Hg2RbSe2I (space group Cmcm, no. 63) / r2SCAN+rVV10 / distance to the convex hull 78 meV atom⁻¹ / atomisation energy per atom 2.19 eV atom⁻¹ / ρ_calc 5.70 g/cc / energy of formation including the spin-orbit interaction -0.661 eV atom⁻¹